DFT results

We ran DFT (r2SCAN) on the (101) surface of TaNiB2 (Pnma) (ending in 2 Ni over 2 B) and found that its outward relaxation of surface Ni atoms relative to the slab center is -0.05 angstrom.